Computed values

[DFT (r2SCAN)] CaLa2Ag6 (P6/mmm): unit cell volume (9 atoms) = 220.2 Å³
[DFT (r2SCAN)] K2TaSbO6 (Fm-3m, #225): unit cell volume (40 atoms) = 502.0 Å³